First-principles data

| formula | symmetry | method | result |
|---|---|---|---|
| BaAlF5 | P21/c | HSE06 | calculated min. direct gap 9.67 eV; calculated band gap including spin-orbit coupling 9.67 eV |
| Yb2ScNbO6 | No. 225 | HSE06 | calculated min. direct gap 1.93 eV; calculated band gap including spin-orbit coupling 1.29 eV; calculated direct gap E_g,dir with spin-orbit coupling included 1.29 eV |
| YSb3S6 | No. 11 | HSE06 | calculated min. direct gap 1.59 eV; calculated band gap including spin-orbit coupling 1.53 eV |
| Cd2AlAsS2 | R3m | HSE06 | calculated min. direct gap 1.56 eV |
| CuHg2GaS4 | No. 82 | HSE06 | calculated min. direct gap 0.98 eV; calculated band gap including spin-orbit coupling 0.97 eV; calculated direct gap E_g,dir with spin-orbit coupling included 0.97 eV |
| tungsten(VI) nitride chloride (WNCl3) | No. 2 | r2SCAN+rVV10 | calculated min. direct gap 2.06 eV; calculated band gap including spin-orbit coupling 2.00 eV |
| Ca3AgO4 | Cmmm | r2SCAN | calculated min. direct gap 0.51 eV |
| La(OH)2I | No. 11 | HSE06 | calculated min. direct gap 4.16 eV; calculated band gap including spin-orbit coupling 3.82 eV; calculated direct gap E_g,dir with spin-orbit coupling included 3.82 eV |
| C14H9BrO3S | No. 4 | HSE06 | calculated min. direct gap 2.75 eV; calculated band gap including spin-orbit coupling 2.75 eV |
| Rb2LiYSb2 | No. 72 | HSE06 | calculated min. direct gap 1.55 eV; calculated band gap including spin-orbit coupling 1.50 eV; calculated direct gap E_g,dir with spin-orbit coupling included 1.52 eV |
| Ni3Ti(PO4)4 | No. 6 | HSE06 | calculated min. direct gap 0.92 eV |
| C8H20Cl4O6Tc | No. 43 | HSE06 | calculated min. direct gap 3.63 eV |
| HgGaAlSe2S2 | C2 | HSE06 | calculated min. direct gap 2.36 eV; calculated band gap including spin-orbit coupling 2.31 eV; calculated direct gap E_g,dir with spin-orbit coupling included 2.31 eV |
| Na2Se2O7 | P-1 | r2SCAN0 | calculated min. direct gap 6.74 eV; theoretical density 3.46 g/cc; E_hull (compound itself excluded from the hull) -10 meV/atom |
| HgV2O6 | Pbcn | HSE06 | calculated min. direct gap 3.45 eV |
| MnSiON | No. 29 | HSE06 | calculated min. direct gap 0.39 eV |